DFT results

Crystal	Functional	Remark	Result
SrNb4O6 (001) on a CaIn2P2 (10-10) substrate	r2SCAN+rVV10	this method failed a lab check: work of separation	ideal work of separation 0.789 J m⁻²
Hg0.3125Cd0.25Mg0.4375S/Hg0.375Mg0.625S0.875Se0.125 heterostructure grown on Cd0.4375Mg0.5625S(001)	HSE06 with spin–orbit coupling	-	barrier height for electrons going from Hg0.3125Cd0.25Mg0.4375S to Hg0.375Mg0.625S0.875Se0.125 0.094 eV; barrier height for holes going from Hg0.3125Cd0.25Mg0.4375S to Hg0.375Mg0.625S0.875Se0.125 -0.041 eV; calculated Eg(Hg0.3125Cd0.25Mg0.4375S) 2.209 eV; calculated Eg(Hg0.375Mg0.625S0.875Se0.125) 2.262 eV